| Formula | Space group | Functional | Result |
|---|---|---|---|
| In6Ga2N | Fm-3m, No. 225 | HSE06 hybrid DFT | unit cell volume 828.0 Å³; number of atoms in the cell 36 |
| La4Nb3VO16 | P-4, No. 81 | r²SCAN+rVV10 | conventional cell volume 332.6 Å³; number of atoms in the cell 24 |
| TaCu3Zn2 | P4/mmm, No. 123 | HSEsol | volume of the conventional unit cell (6 atoms) 78.95 Å³ |
| C4H6N4O3Se2 | P-1, No. 2 | r²SCAN+rVV10 | unit cell volume 415.7 Å³; number of formula units Z 2 |
| LiAg2Al | Fm-3m, No. 225 | DFT-LDA | cell volume V (16 atoms) 234.6 Å³; volume per atom 14.66 Å³ |
| CsCdSb | P2_13, No. 198 | GGA-PBE | cell volume V (Z = 4) 500.2 Å³; volume per atom 41.68 Å³ |
| SnIn2S2Te2 | R3m, No. 160 | vdW-DF3-opt2 | cell volume V (hexagonal axes, Z = 3) 563.4 Å³ |
| CdSr2O3 | Immm, No. 71 | MACE-MPA-0 (machine-learned potential) | cell volume V (Z = 2) 193.2 Å³; volume per atom 16.10 Å³ |
| wurtzite cadmium(II) selenide | - | PBEsol+D3(BJ) | unit cell volume 108.2 Å³; number of atoms in the cell 4; volume per atom 27.06 Å³ |
| HfAu3 | Pmmn | DFT-LDA | unit cell volume 137.0 Å³; number of formula units Z 2 |
| RbAg2AuSe2 | Pnnm, No. 58 | r²SCAN+rVV10 | volume of the conventional unit cell (12 atoms) 320.9 Å³; volume per atom 26.74 Å³ |
| hexagonal InGaO3 | P63/mmc | GGA-PBEsol | unit cell volume 115.5 Å³; number of formula units Z 2; volume per atom 11.55 Å³ |
| Zr4AgCu | Cmmm, No. 65 | r2SCAN meta-GGA | conventional cell volume (Z = 2) 244.5 Å³; volume per atom 20.38 Å³ |
| Ca3LaFe8As8 | P222, No. 16 | r2SCAN meta-GGA | cell volume (20 atoms) 375.0 Å³ |
| BaNiWSnO6 | F-43m, No. 216 | GGA-PBEsol | unit cell volume (40 atoms) 501.8 Å³ |
| LaC6 | P6_3/mmc, No. 194 | MACE-MPA-0 (machine-learned potential) | unit cell volume (Z = 2) 151.4 Å³; volume per atom 10.82 Å³ |
| Sn3Si3CGe5 | P3m1, No. 156 | optB88-vdW | cell volume V (Z = 1) 285.8 Å³; volume per atom 23.81 Å³ |
| monoclinic hafnium dioxide | - | r²SCANh | cell volume V 137.8 Å³; number of atoms in the cell 12 |
| BaH3BO4 | P6_3, No. 173 | r²SCAN+rVV10 | unit cell volume 183.2 Å³; number of atoms in the cell 18; volume per atom 10.18 Å³ |
| ordered Sn0.75Ge0.25S1.5Se0.5 | P1, No. 1 | GGA-PBEsol | unit cell volume 330.5 Å³; number of atoms in the cell 12 |
| Mg2Zr | I4/mmm, No. 139 | r2SCAN meta-GGA | unit-cell volume (Z = 2) 133.6 Å³; volume per atom 22.27 Å³ |
| Na2PtC2 | P-3m1, No. 164 | PET-MAD-S 1.6 (machine-learned potential) | unit cell volume (Z = 1) 89.93 Å³; volume per atom 17.99 Å³ |
| MgTiZnGa | Pmmm, No. 47 | PET-MAD-S 1.6 (machine-learned potential) | cell volume (Z = 1) 64.33 Å³; volume per atom 16.08 Å³ |
| Au2ZnSnTe4 | I-42m, No. 121 | BEEF-vdW | cell volume V 537.7 Å³; number of formula units Z 2 |
| filled skutterudite EuOs4Sb12 | - | CHGNet 0.3.0 (machine-learned potential) | unit cell volume 841.5 Å³; number of formula units Z 2 |
| RhPb7 | R-3, No. 148 | r2SCAN meta-GGA | cell volume (hexagonal axes) 697.9 Å³; number of formula units Z 3 |
| lithium hexaboride | Pm-3m, No. 221 | GGA-PBE | unit cell volume (Z = 1) 70.84 Å³; volume per atom 10.12 Å³ |
| ordered Al0.6Ga0.4P0.6As0.4 | R3m, No. 160 | PET-OMat-S (machine-learned potential) | unit cell volume (hexagonal axes, 30 atoms) 657.8 Å³ |
| La6BiSe8 | Fm-3m, No. 225 | DFT-LDA | unit-cell volume (60 atoms) 1711 Å³ |
| manganese dibromide | P-3m1, No. 164 | r²SCAN+rVV10 | cell volume (Z = 1) 79.35 Å³ |
| magnesium tin nitride | R3m, No. 160 | SevenNet-0+D3(BJ) (machine-learned potential) | unit cell volume (hexagonal axes) 169.5 Å³; number of atoms in the cell 12 |
| Zr2NC | R-3m, No. 166 | DFT-LDA | volume of the conventional unit cell (hexagonal axes, 12 atoms) 145.5 Å³ |